Computed values

Crystal, Symmetry, Theory, Remark, Result
Sn3GaN, Cmcm, MACE-MPA-0 (machine-learned potential), doubtful: it relaxed to a cell whose proportions differ from the given one's by over 8%; without LO-TO splitting, top optical phonon 160 cm⁻¹
Ca2Fe5B4, Fmmm, r²SCAN, -, plasma frequency 1.86 eV; rms Fermi velocity 1.98 ×10⁵ m/s; resistivity times mean free path 31.7 ×10⁻¹⁶ Ω m²; lowest plasma frequency 1.57 eV; highest plasma frequency 2.00 eV; resistivity times mean free path along best axis 27.2 ×10⁻¹⁶ Ω m²
TlMnCrCl6, P312, r²SCAN+SOC, -, spin magnetisation 0.38 T
CaNiPd, Imma, r²SCAN, -, mean Bader basin volume (Ca) 13.0 Å³; mean Bader basin volume (Ni) 16.4 Å³; mean Bader basin volume (Pd) 21.4 Å³